According to DFT (r2SCAN), rhombohedral YOF (at 300 K) has a cubic forces at classical thermal displacements percent of harmonic of 15, a four phonon percent of heat carrying phonons scattering of 5 and a tunnelling percent of conductivity of 5.

According to r²SCAN+rVV10, CrS$_2$ (space group R3m, no. 160) (at 600 K) has a cubic forces at classical thermal displacements percent of harmonic of 21, a four phonon percent of heat carrying phonons scattering of 7 and a tunnelling percent of conductivity of 0.00.

According to DFT (r2SCAN), TlMnAs$_3$S$_6$ (space group P31c, no. 159) (at 300 K) has a cubic forces at classical thermal displacements percent of harmonic of 19, a four phonon percent of heat carrying phonons scattering of 20 and a tunnelling percent of conductivity of 15.